DFT results

Ge1 In1 [F-43m]
functional: r²SCAN
electronic density of states near the Fermi level (within about 0.2 eV): 0.663 states/eV per atom
average Fermi velocity: 7.125 10⁵ m/s
elastic constant C11: 43.75 GPa
elastic constant C12: 47.64 GPa
elastic constant C44: 0.95 GPa

Cu2 Ir1 Ni4 [C2/m]
functional: HSE12s
electronic density of states near the Fermi level (within about 0.2 eV): 0.618 states/eV per atom

Ca1 N1 Pt1 [P42/mmc]
functional: LAK
electronic density of states near the Fermi level (within about 0.2 eV): 0.293 states/eV per atom

Ra2ZnSeO6 [Fm-3m], on the lattice of Ra2ZnTeO6
functional: DFT-LDA
electronic density of states near the Fermi level (within about 0.2 eV): 0.492 states/eV per atom

Ir1 Ta1 Ti2 [P42/mmc]
functional: r²SCAN
electronic density of states near the Fermi level (within about 0.2 eV): 0.968 states/eV per atom

VS [Pnma], -0.8% biaxial strain in the (010) plane
functional: MGGAC
electronic density of states near the Fermi level (within about 0.2 eV): 0.841 states/eV per atom

Co1 Ir4 Ta3 [P4/mmm]
functional: r²SCAN
electronic density of states near the Fermi level (within about 0.2 eV): 0.786 states/eV per atom
degree of spin polarisation around EF: -15.80 %
maximum spin magnetic moment on a single atom: 2.239 μ_B

Ir8 V1, (110) film, parent-cubic {100} orientation, thickness of about 11 Å, with replacement of the outermost iridium by cobalt
functional: SOGGA
electronic density of states near the Fermi level (within about 0.2 eV): 1.282 states/eV per atom
degree of spin polarisation around EF: -32.11 %
maximum spin magnetic moment on a single atom: 1.404 μ_B